Simulation summary

With r2SCAN+rVV10, we obtain for Na2Sc2ZrSe6 (C2/m, #12) a mean electron mass of 0.68 electron masses. With DFT (r2SCAN), we obtain for Ag2Au6Zn (P4_2/mnm, #136) a wavelength (dip in reflectance) of 440 nm and a reflectance (dip in reflectance) of 38 %. With DFT (r2SCAN), we obtain for CsBC3BrF9 (P213) a highest phonon frequency of 1267 cm-1, a highest longitudinal phonon frequency at gamma of 1267 cm-1, a mean phonon frequency of 469 cm-1, a Debye temperature of the mean phonon frequency of 899 K, a widest phonon gap of 198 cm-1 and a zero point energy of 87.1 meV/atom. With DFT (r2SCAN), we obtain for LaIrSi (P2_13, #198) a density of 9.06 g/cm³, an energy above competing phases of -68 meV/atom, a cohesive energy of 6.33 eV/atom and a states at Fermi level of 0.30 per eV per atom.